First-principles data

r2SCAN meta-GGA gives NiCoSc₂ in P4/mmm, No. 123 an E_hull of 6 meV per atom, a cohesion energy of 4.75 eV per atom, a density of states at the Fermi energy of 0.40 per eV per atom, a Sommerfeld constant without mass enhancement of 3.80 mJ/(mol K²) and a volumetric mass density of 5.50 g/cm^3.

r2SCAN+rVV10 predicts that TaTiTe₄ in P2/m, No. 10 has an E_hull of 24 meV per atom, a cohesion energy of 4.48 eV per atom, a density of states at the Fermi energy of 0.53 per eV per atom, a Sommerfeld constant without mass enhancement of 7.50 mJ/(mol K²), a volumetric mass density of 7.30 g/cm^3 and a formation energy per atom including spin-orbit coupling of -0.601 eV per atom.